| Formula | Symmetry | System | Method | Remark | Result | measured |
|---|---|---|---|---|---|---|
| monoclinic NaMnInBr4 | P21/m | - | r2SCAN+U+rVV10 | - | volume 30.8 Å³/atom | - |
| ScF3 | R-3c | - | r²SCAN | - | distance to the next valence band 0.00 eV | - |
| monoclinic Na2BaSi2O6 | P21 | at 300 K | r²SCAN | - | median free path (heat carriers) 6.4 nm; median speed (heat carriers) 2.4 km/s; median lifetime (heat carriers) 2.8 ps | - |
| cubic krypton | Fm-3m | at 2 GPa | HSE06+D3 | - | electron effective mass 0.41 m_e | Kr (solid, Fm-3m) at ambient pressure: electron mass = 0.5 m_e (from Wannier series of methyl iodide impurity, impurity absorption spectra) |
| tetragonal AgMg2GaSe4 | I-42m | - | r2SCAN+rVV10 | - | electron density of states mass 0.18 m_e; effective density of conduction states at 300 K 1.9e+18 per cm³; distance to the next conduction band 1.17 eV; hole mass 2.0 m_e; hole density of states mass 3.7 m_e; effective density of valence states at 300 K 1.8e+20 per cm³ | - |
| AgGa(SeO4)2 | C2/m | at 300 K | r²SCAN | - | lattice thermal conductivity (a) 0.96 W/(m K); lattice thermal conductivity (b) 2.1 W/(m K); lattice thermal conductivity (c) 0.71 W/(m K) | - |
| tetragonal Mn3PdNi4 | I4/mmm | - | SevenNet-0 (machine-learned potential) | doubtful: it relaxed to a cell whose proportions differ from the given one's by over 8%; without LO-TO splitting | highest zone-center phonon 271 cm-1 | - |
| HfGaAl6 | Cmmm | - | r²SCAN | metallic, and in good metals electrons carry most of the heat | bulk over shear modulus 1.99; longitudinal sound speed 5.56 km/s; transverse sound speed 3.05 km/s; mean sound speed 3.40 km/s; Debye temperature 395 K; minimum lattice thermal conductivity 0.99 W/(m K) | - |